First-principles data

compound	symmetry	case	theory	remark	result
MgGa2	P63/mmc	-	GGA-PBEsol	-	density of states within about 0.2 eV of the Fermi level 0.273 states/eV per atom
In₂NAs	P3m1	-	GGA-PBEsol	-	density of states within about 0.2 eV of the Fermi level 0.197 states/eV per atom; mean Fermi velocity 3.561 10⁵ m/s; Drude plasma energy (mean over directions) 2.291 eV; Drude plasma energy (in the basal plane) 2.509 eV; resistivity times mean free path, ρλ (mean over directions) 46.31 10⁻¹⁶ Ω m²; resistivity times mean free path, ρλ (in the basal plane) 38.43 10⁻¹⁶ Ω m²
TaPd₃	Pmmn	(0 0 1) facet, 4.8 Å thick	MS-PBEl	doubtful	density of states within about 0.2 eV of the Fermi level 0.646 states/eV per atom
HfNi₂Al₅	I4/mmm	-4.5% isotropic strain within the (001) plane	LDA (VWN)	-	density of states within about 0.2 eV of the Fermi level 0.263 states/eV per atom
CaCdAgIn	F4̄3m	-	optB86b-vdW	-	density of states within about 0.2 eV of the Fermi level 0.343 states/eV per atom; mean Fermi velocity 8.866 10⁵ m/s
Y₃RhIn₂Al₃	P6̄2m	(101̄0) facet, 12.3 Å thick	GGA-PBEsol	-	density of states within about 0.2 eV of the Fermi level 0.797 states/eV per atom
RuIr₈	I4/mmm	(1 1 0) facet, 22.9 Å thick	HISS	-	density of states within about 0.2 eV of the Fermi level 0.652 states/eV per atom
LaYGaSn	Amm2	in the LaYGaAl lattice	r²SCAN	-	density of states within about 0.2 eV of the Fermi level 0.763 states/eV per atom; mean Fermi velocity 2.892 10⁵ m/s; Drude plasma energy (mean over directions) 2.968 eV; resistivity times mean free path, ρλ (mean over directions) 20.26 10⁻¹⁶ Ω m²
RuRh	P3̄m1	-	GGA-PBEsol	-	density of states within about 0.2 eV of the Fermi level 1.161 states/eV per atom
Ti₃HfCN₃	P4/mmm	-	r2SCAN+SOC	-	density of states within about 0.2 eV of the Fermi level 0.378 states/eV per atom
LaAgGa₆	P4/mmm	-	GGA-PBEsol	-	density of states within about 0.2 eV of the Fermi level 0.246 states/eV per atom; shear modulus (Hill average) 37.71 GPa; Young's modulus (Hill average) 97.57 GPa; elastic constant C11 115.2 GPa; elastic constant C12 61.59 GPa; elastic constant C13 53.37 GPa
TiNiCo₂	P4/mmm	in the TiRhCo₂ lattice	AM05	-	density of states within about 0.2 eV of the Fermi level 0.928 states/eV per atom; mean Fermi velocity 2.236 10⁵ m/s; spin polarisation near the Fermi level -74.86 %; largest spin moment on one atom 0.935 μB
Mo₂NiPt	Pmm2	-	TM	-	density of states within about 0.2 eV of the Fermi level 0.805 states/eV per atom; mean Fermi velocity 3.310 10⁵ m/s
WNb₂	P1̄	-	r²SCAN	-	density of states within about 0.2 eV of the Fermi level 0.956 states/eV per atom
Hf₃ZrBi₂P₂	P3m1	(112̄0) facet, 7.6 Å thick	HSE	-	density of states within about 0.2 eV of the Fermi level 0.464 states/eV per atom
BiTeO	I4/mmm	-	BEEF-vdW	-	density of states within about 0.2 eV of the Fermi level 0.144 states/eV per atom
CaMoMnP₂	I4̄m2	-	r²SCAN	doubtful: it relaxed to a cell whose proportions differ from the given one's by over 8%	density of states within about 0.2 eV of the Fermi level 0.491 states/eV per atom; spin polarisation near the Fermi level -10.31 %; largest spin moment on one atom 3.264 μB
MgHfGa₂	P4/mmm	-	vdW-DF-C09	-	density of states within about 0.2 eV of the Fermi level 0.347 states/eV per atom; mean Fermi velocity 7.085 10⁵ m/s
GeSi₃C₃Sn	Amm2	-	GGA-PBEsol	-	density of states within about 0.2 eV of the Fermi level 0.109 states/eV per atom; shear modulus (Hill average) 83.02 GPa; Young's modulus (Hill average) 208.5 GPa; Poisson's ratio (Hill average) 0.256; Vickers hardness (empirical estimate) 12.54 GPa; longitudinal speed of sound in a polycrystal 7.375 km/s
L21 SmCu₂In	-	(1 1 0) facet, 7.1 Å thick	GGA-PBEsol	not the ground state	density of states within about 0.2 eV of the Fermi level 2.897 states/eV per atom; spin polarisation near the Fermi level 83.74 %
MnSiAl2	I4/mmm	-	GGA-PBEsol	-	density of states within about 0.2 eV of the Fermi level 0.524 states/eV per atom; mean Fermi velocity 4.604 10⁵ m/s; spin polarisation near the Fermi level -3.72 %; largest spin moment on one atom 2.182 μB; magnetocrystalline anisotropy (positive for an easy axis) -0.118 meV/atom; magnetocrystalline anisotropy per volume (positive for an easy axis) -1.424 MJ/m³
VNbC2	R-3m	-	r2SCAN-L	-	density of states within about 0.2 eV of the Fermi level 0.460 states/eV per atom; mean Fermi velocity 4.584 10⁵ m/s
CuZn2WAs4	I-42m	-	HSE	-	density of states within about 0.2 eV of the Fermi level 0.426 states/eV per atom
La2BiO2	I4/mmm	-0.8% biaxial strain in the (001) plane	revTPSS	-	density of states within about 0.2 eV of the Fermi level 0.153 states/eV per atom
AuZn	P2₁3	(0 0 1) facet, 10.0 Å thick	r2SCAN+SOC	-	density of states within about 0.2 eV of the Fermi level 0.289 states/eV per atom
TaPd3Si5	Imm2	-	MS-PBEl	-	density of states within about 0.2 eV of the Fermi level 0.436 states/eV per atom
Au₂Ag₂SnSb	R3m	-	rev-vdW-DF2	-	density of states within about 0.2 eV of the Fermi level 0.326 states/eV per atom
Co3Ag2Sn	C2/m	-	rev-vdW-DF2	-	density of states within about 0.2 eV of the Fermi level 0.896 states/eV per atom; spin polarisation near the Fermi level -61.00 %; largest spin moment on one atom 1.745 μB
PtSi₂	Pnnm	-	DFT-LDA	-	density of states within about 0.2 eV of the Fermi level 0.343 states/eV per atom
W₄Rh	I4/m	-	r2SCAN+SOC	-	density of states within about 0.2 eV of the Fermi level 0.981 states/eV per atom
TiNb₂Ge₆	C222	-	r²SCAN	-	density of states within about 0.2 eV of the Fermi level 0.277 states/eV per atom
Ta₂AsP	Pmc2₁	-	r²SCAN	-	density of states within about 0.2 eV of the Fermi level 0.358 states/eV per atom